First-principles data

According to r²SCAN, harmonic, at constant volume, ZnTi4N3 (Cmcm, no. 63) has a harmonic vibrational heat capacity at 298 K calculated with r2SCAN of 153.6 J/(mol K).